First-principles data

GGA-PBE gives CsNi3Se2S2 (P-3m1) a crystal density of 4.26 g cm⁻³, an energy relative to competing phases of 11 meV per atom, a cohesive energy per atom of 3.85 eV/atom and a N(E$_{F}$) of 0.96 per eV per atom.